Computed values

| Crystal | Space group | Theory | Result |
|---|---|---|---|
| thallium lutetium oxide (TlLuO2) | R-3m | r²SCAN+rVV10 | volume of the conventional unit cell (hexagonal axes) 191.9 Å³; number of atoms in the cell 12 |
| Sc-Pt-Ga compound ScPtGa | Pnma | r2SCAN | unit cell volume (12 atoms) 207.1 Å³ |
| Cu4Bi3SbS8 | Pm | PBEsol | cell volume V (16 atoms) 333.9 Å³ |
| Y4ZnAs4O | P-43m | SevenNet-0 (machine-learned potential) | volume of the conventional unit cell 226.8 Å³; number of formula units Z 1 |
| gallium aluminum antimonide (GaAlSb2) | P-4m2 | HSEsol | cell volume (4 atoms) 113.7 Å³ |
| SiGeBi6O14 | C2 | r2SCAN | unit cell volume (44 atoms) 591.6 Å³ |
| WSSe | P-6m2 | GFN1-xTB (tight binding) | unit cell volume (12 atoms) 214.9 Å³ |
| tungsten molybdenum oxide (W3MoO12) | P4 | MACE-MPA-0 (machine-learned potential) | unit-cell volume 230.0 Å³; number of formula units Z 1; volume per atom 14.38 Å³ |
| RbK4As2 | R-3m | r²SCAN+rVV10 | cell volume V (hexagonal axes) 1516 Å³; number of atoms in the cell 42; volume per atom 36.10 Å³ |
| Ca-Sr compound Ca3Sr | Pm-3m | r2SCAN | cell volume (4 atoms) 186.0 Å³ |
| TaSTe | F-43m | PBE | unit cell volume 1203 Å³; number of formula units Z 16 |
| CdHgIn2Al2O8 | Pm | MACE-MPA-0 (machine-learned potential) | volume of the conventional unit cell 179.5 Å³; number of formula units Z 1; volume per atom 12.82 Å³ |